First-principles data

We ran r²SCAN with HSE06's shift on amorphous Ti70Al30 oxide (remark: a learned potential made the glass) and found that its calculated Tauc gap is 4.093 eV and its refractive index at 633 nm is 2.208. When Hf$_{0.82}$Sc$_{0.12}$Si$_{0.06}$O$_{1.18}$N$_{0.51}$ glass is calculated with r²SCAN with HSE06's shift (remark: a learned potential made the glass), the calculated Tauc gap is 3.720 eV and the refractive index at 633 nm is 2.291. When ZrO$_{2}$–Al$_{2}$O$_{3}$–SiO$_{2}$ glass (83.5 mol% ZrO$_{2}$, 9.9 mol% Al$_{2}$O$_{3}$, 6.6 mol% SiO$_{2}$) is calculated with r²SCAN with HSE06's shift (remark: a learned potential made the glass), the calculated Tauc gap is 5.180 eV and the refractive index at 633 nm is 2.085. We ran r²SCAN with HSE06's shift on Si$_{0.79}$Zr$_{0.21}$O$_{0.69}$N$_{0.88}$ glass (remark: a learned potential made the glass) and found that its calculated Tauc gap is 3.533 eV and its refractive index at 633 nm is 1.996. We ran r²SCAN with HSE06's shift on amorphous Nb57Zr31Ta12 oxide (remark: a learned potential made the glass) and found that its calculated Tauc gap is 4.36 eV and its refractive index at 633 nm is 2.136. We ran r²SCAN with HSE06's shift on La$_{0.29}$Hf$_{0.26}$Al$_{0.24}$Zr$_{0.21}$O$_{1.58}$N$_{0.1}$ glass (remark: a learned potential made the glass) and found that its calculated Tauc gap is 4.421 eV and its refractive index at 633 nm is 2.052. We ran r²SCAN with HSE06's shift on amorphous Sb43Ge24Se26Te7 (remark: a learned potential made the glass; this method failed a lab check: Tauc gap, between like materials) and found that its calculated Tauc gap is 0.468 eV. We ran r²SCAN with HSE06's shift on amorphous Hf51La49 oxynitride with 11% N (remark: a learned potential made the glass) and found that its calculated Tauc gap is 4.223 eV and its refractive index at 633 nm is 2.130. When amorphous Si95Ca5 oxide is calculated with r²SCAN with HSE06's shift (remark: a learned potential made the glass), the calculated Tauc gap is 7.21 eV and the refractive index at 633 nm is 1.494. We ran r²SCAN with HSE06's shift on Hf$_{0.5}$Zr$_{0.34}$Al$_{0.16}$O$_{1.33}$N$_{0.4}$ glass (remark: a learned potential made the glass) and found that its calculated Tauc gap is 3.729 eV and its refractive index at 633 nm is 2.249.